With vdW-DF-cx, we obtain for Cs2HfBr5I (space group I4mm, no. 107) a conventional cell volume (Z = 2) of 657.0 Å³.
With r2SCAN+rVV10, we obtain for Cs2GeCl4 (space group Fmm2, no. 42) a conventional cell volume of 948.4 Å³, a number of atoms in the cell of 28 and a volume per atom of 33.87 Å³.
Calculations on TiFe2Co5 (space group I4/mmm, no. 139) with PET-OMat-S (machine-learned potential) yield a conventional cell volume of 187.0 Å³, a number of formula units Z of 2 and a volume per atom of 11.69 Å³.
Calculations on Si4P2S5 (space group P42/mcm) with HSE yield a conventional cell volume (Z = 4) of 1711 Å³.
Calculations on Mg4Hf4Cu3AgIn4 (space group P-43m, no. 215) with r²SCAN yield a conventional cell volume of 303.5 Å³ and a number of atoms in the cell of 16.
With PET-OMAD-S (machine-learned potential), we obtain for Cs3AuGe4 (space group Pmmn) a conventional cell volume (Z = 2) of 560.7 Å³.
Calculations on Rh3Zn (space group P4/mmm, no. 123) with HSE12 yield a conventional cell volume of 53.84 Å³ and a number of formula units Z of 1.
Calculations on Sr2Bi2O4BrCl (space group Amm2) with GGA-PBE yield a conventional cell volume of 431.6 Å³ and a number of formula units Z of 2.
Calculations on HfTaC2 (space group R-3m, no. 166) with SevenNet-0 (machine-learned potential) yield a conventional cell volume (hexagonal axes, Z = 3) of 142.0 Å³.
With GGA-PBEsol, we obtain for Na5NiSN2 (space group P4/mmm) a conventional cell volume of 175.5 Å³, a number of formula units Z of 1 and a volume per atom of 19.50 Å³.
Calculations on BaZrS4 (space group C2/c, no. 15) with r²SCAN yield a conventional cell volume (24 atoms) of 725.6 Å³ and a volume per atom of 30.23 Å³.
With GGA-PBEsol, we obtain for SnCd2STe2 (space group P-3m1) a conventional cell volume of 153.9 Å³ and a number of formula units Z of 1.